DFT results

| Crystal | Symmetry | Method | Remark | Result |
|---|---|---|---|---|
| cubic double perovskite CrAgCs2Br6 | - | r²SCAN + spin-orbit coupling | - | MAE density -0.029 MJ/m³; magneto-crystalline anisotropy energy E_MCA -0.056 meV per magnetic atom |
| TaNbB3 | Amm2 | PBEsol | - | volume 9.9 Å³ per atom |
| UOSe (uranium oxyselenide) | P4/nmm, no. 129 | r2SCAN | - | theoretical band gap with SOC 0.00 eV |
| Zn4Au3AgCa2 | P-4m2, no. 115 | r2SCAN | - | Ca-3d N(EF) per eV per Ca atom 0.54; Ag-4d N(EF) per eV per Ag atom 0.041; Au-5d N(EF) per eV per Au atom 0.060; Zn-3d N(EF) per eV per Zn atom 0.006 |
| Tl3CsPo2 | Immm, no. 71 | r²SCAN+rVV10 | - | average QTAIM charge of Cs 0.73 e; average QTAIM charge of Tl 0.27 e; average QTAIM charge of Po -0.77 e |
| a-Zn0.7In0.3O1.15 | - | r²SCAN+rVV10 | a learned potential made the glass | clamped-ion relative permittivity 4.51; static dielectric constant 14.4 |
| BeCdS2 | Pna21, no. 33 | r²SCAN shifted to the HSE06 gap | - | direct absorption edge (α = 1 μm⁻¹) 3.66 eV; theoretical energy difference ΔE (absorption onset minus band gap) 0.07 eV; direct absorption edge (α = 10 μm⁻¹) 4.51 eV; direct absorption coefficient at 589 nm 0.00 per μm; ideal solar conversion efficiency of a 0.5 micron thick PV cell without phonon-assisted absorption 0.7 % |
| La4Ni3RuSi4 | P-4m2 | r2SCAN | - | resistivity–mean free path product along the worst axis 51.3 ×10⁻¹⁶ Ω m²; transport spin polarization Pt -3 % |
| AlGeTe | R-3m | r²SCAN+rVV10 | - | formation energy per atom -0.33 eV/atom |
| Ca5V3O12F (calcium fluorovanadate) | P-1, no. 2 | r2SCAN | - | conduction-band density-of-states effective mass 21 mₑ; Nc at 300 K 2.5e+21 cm⁻³; CB1–CB2 separation 0.00 eV; effective mass of a hole (m*h) 12 mₑ; mh* (DOS) 9.0 mₑ; effective density of states in the valence band at 300 K 6.8e+20 cm⁻³ |
| Rh2BiSb | P-6m2 | HSE06 | - | theoretical energy band gap 0.00 eV |
| Rh7V3 | C2/m, no. 12 | r2SCAN | - | V-3d N(EF) per eV per V atom 0.93; Rh-4d N(EF) per eV per Rh atom 0.57 |